compound & symmetry & theory & result \\
\hline
MgTaN2 & R-3m & PBEsol & conventional cell volume (hexagonal axes, Z = 3) 123.4 Å³; volume per atom 10.28 Å³ \\
Ga4PN2Sb & Pm & vdW-DF3-opt1 & unit cell volume 133.8 Å³; number of formula units Z 1; volume per atom 16.72 Å³ \\
CrCaO$_4$ & I4$_1$/amd & r2SCAN & conventional cell volume (Z = 4) 326.9 Å³; volume per atom 13.62 Å³ \\
zincblende AlP & - & PBE+D3(BJ) & unit cell volume 161.6 Å³; number of atoms in the cell 8 \\
AuUAs$_2$ & P4/nmm & PBEsol & unit cell volume 153.1 Å³; number of formula units Z 2 \\
Hf$_2$CuSe$_4$Br & P$\bar{3}$m1 & HSE06+D3 & cell volume V 371.8 Å³; number of formula units Z 2 \\
SrSn5Te6 & C2/m & HSE06 & volume of the unit cell 796.9 Å³; number of atoms in the cell 24; volume per atom 33.21 Å³ \\
MoReS4 & Pm & r²SCAN+D3(BJ) & unit cell volume 106.3 Å³; number of formula units Z 1 \\
LuNaSe$_2$ & R$\bar{3}$m & r²SCAN+rVV10 & cell volume (hexagonal axes) 289.7 Å³; number of formula units Z 3 \\
TaAlSrBaO$_6$ & F$\bar{4}$3m & HSEsol & conventional cell volume (Z = 4) 477.2 Å³; volume per atom 11.93 Å³ \\
Zr$_5$O$_2$ & C2/m & r2SCAN & unit cell volume (Z = 4) 478.5 Å³ \\
SnMg$_2$K$_4$Ge & Amm2 & r2SCAN & conventional cell volume 593.1 Å³; number of atoms in the cell 16 \\
GdV & C2/c & r2SCAN & unit cell volume 3830 Å³; number of atoms in the cell 160; volume per atom 23.94 Å³ \\
NbScGe & P4/nmm & TM & conventional cell volume (6 atoms) 112.3 Å³ \\
CuBr & Fm-3m & GFN1-xTB (tight binding) & cell volume V 159.3 Å³; number of atoms in the cell 8 \\
TiMg$_2$SiN$_4$ & Pmn2$_1$ & PBEsol & unit cell volume (16 atoms) 183.4 Å³ \\
InAlO3 & R-3c & MACE-MPA-0+D3(BJ) (machine-learned potential) & volume of the unit cell (hexagonal axes, Z = 6) 301.1 Å³ \\
Si$_9$O$_2$N$_6$ & P2$_1$ & r2SCAN & volume of the conventional unit cell 453.2 Å³; number of atoms in the cell 34 \\
ZnPtSc & P$\bar{6}$2m & PBEsol & conventional cell volume (Z = 3) 152.1 Å³ \\
NaSrI2Br & P21/m & r²SCAN+rVV10 & unit cell volume (10 atoms) 389.1 Å³ \\
MoTiPb$_2$O$_6$ & Fm$\bar{3}$m & PBEsol & conventional cell volume (40 atoms) 496.5 Å³ \\
CrTi$_2$ZrC$_4$ & C2/m & PBEsol & conventional cell volume 163.5 Å³; number of formula units Z 2; volume per atom 10.22 Å³ \\
AuF & I4/mmm & rVV10 & unit cell volume (8 atoms) 131.5 Å³; volume per atom 16.44 Å³ \\
ZnBePb$_2$Se$_4$ & Pmmm & r2SCAN & unit cell volume 193.2 Å³; number of atoms in the cell 8 \\